Computed values

We ran N12 on AlCuI<sub>4</sub> [I-4] and found that its cell volume (12 atoms) is 489.0 Å³.